Calculated properties

r2SCAN run on CuLuSn in P6_3/mmc, #194 finished: average Lu Bader charge = 1.59 e, average Cu Bader charge = -0.56 e, average Sn Bader charge = -1.03 e
r2SCAN run on H3NiTi in Cmcm, #63 finished: average Ti Bader charge = 1.61 e, average Ni Bader charge = -0.20 e, average H Bader charge = -0.47 e
r2SCAN run on CuGaSe2 in P3m1, #156 finished: average Cu Bader charge = 0.42 e, average Ga Bader charge = 1.00 e, average Se Bader charge = -0.71 e
r2SCAN run on TaNbVRh in P4mm finished: average Ta Bader charge = 0.47 e, average Nb Bader charge = 0.50 e, average V Bader charge = 0.31 e, average Rh Bader charge = -1.28 e
r2SCAN run on Ba4BiGa in C2/c, #15 finished: average Ba Bader charge = 0.96 e, average Ga Bader charge = -1.87 e, average Bi Bader charge = -1.96 e
r2SCAN run on Mg5Zn2In in I4/mcm finished: average Mg Bader charge = 1.41 e, average Zn Bader charge = -2.12 e, average In Bader charge = -2.84 e
r2SCAN run on BaGa2Mg3 in C2/m, #12 finished: average Ba Bader charge = 1.18 e, average Mg Bader charge = 1.27 e, average Ga Bader charge = -2.49 e
r2SCAN+rVV10 run on C18H20Cu2I2N2O4S2 in P-1, #2 finished: average N Bader charge = -1.28 e, average H Bader charge = 0.07 e, average Cu Bader charge = 0.39 e, average C Bader charge = 0.34 e, average O Bader charge = -1.21 e, average S Bader charge = -0.03 e
r2SCAN run on Ag2Sr2Zn in C2/m, #12 finished: average Sr Bader charge = 1.30 e, average Ag Bader charge = -1.11 e, average Zn Bader charge = -0.40 e
r2SCAN run on HgAsO3 in P-31m finished: average Hg Bader charge = 0.68 e, average As Bader charge = 2.87 e, average O Bader charge = -1.18 e
r2SCAN run on C3MnY3 in Cmcm, #63 finished: average Y Bader charge = 1.71 e, average Mn Bader charge = 0.41 e, average C Bader charge = -1.85 e
r2SCAN run on AsMg3Pd4 in R-3m, #166 finished: average Mg Bader charge = 1.60 e, average Pd Bader charge = -1.12 e, average As Bader charge = -0.30 e
r2SCAN run on Ga2Mg2Zn15 in R-3m, #166 finished: average Mg Bader charge = 1.60 e, average Zn Bader charge = -0.20 e, average Ga Bader charge = -0.11 e
r2SCAN run on Al2CrW in P4mm, #99 finished: average W Bader charge = -1.48 e, average Cr Bader charge = -0.19 e, average Al Bader charge = 0.84 e
r2SCAN run on Sr2Au4Ge3Bi in P-4m2 finished: average Sr Bader charge = 1.46 e, average Au Bader charge = -0.82 e, average Ge Bader charge = 0.07 e, average Bi Bader charge = 0.17 e
r2SCAN run on Ba2O6PaRh in Fm-3m, #225 finished: average Ba Bader charge = 1.59 e, average Rh Bader charge = 1.40 e, average Pa Bader charge = 2.81 e, average O Bader charge = -1.23 e